r²SCAN+rVV10 and r²SCAN gives the gallium aluminum telluride GaAlTe2 [P-6m2, No. 187] a strongest infrared line of 262 cm-1, a strongest infrared line's intensity of 338 km/mol, a total infrared intensity of 571 km/mol and a highest polar longitudinal frequency of 285 cm-1.

HSE gives BeAl2Po4 [I-4] a computed least direct gap of 1.61 eV, a computed band gap with spin-orbit coupling of 0.75 eV and a computed least direct gap with spin-orbit coupling of 0.75 eV.

WC gives Au3AgIn5 intermetallic [I-4m2, No. 119] a computed band gap of 0.00 eV.

r²SCAN gives BaFeLaO6Ru [I-4, No. 82] a volume of 12.6 Å³/atom.